Calculated properties

According to optPBE-vdW, Y5Rh2O12 (C2/m) has a total magnetic moment of 2.89 μB per formula unit.

At the DFT (PBEsol) level, Cr3N8Nb2Ti3 (Pm, monoclinic) (remark: another spin order may be lower) shows a magnetic moment per formula unit of 6.03 μB.

At the DFT (r2SCAN) level, AgHg2InS4 (I-42m, tetragonal) shows a magnetic moment of 0.00 μB/formula unit.

At the DFT-LDA level, Ba2IrNiO6 (Fm-3m, cubic) (remark: other calculations of this phase find no net moment) shows a magnetic moment per formula unit of 4.49 μB.

At the DFT (r2SCAN) level, AlK3O3 (C2/m, monoclinic) shows a magnetic moment of 0.00 μB/formula unit.

According to DFT (r2SCAN), BeCo2Si (P21, monoclinic) (remark: the magnetic order is undecided) has a total magnetic moment per formula unit of 0.97 μB.

At the DFT (r2SCAN) level, Nb2Ti (Fd-3m, cubic) shows a total magnetic moment of 1.12 μB/formula unit.

According to r²SCAN+U+rVV10, Cl8Co2CsIn (R-3, rhombohedral) has a net magnetic moment of 0.00 μB/formula unit.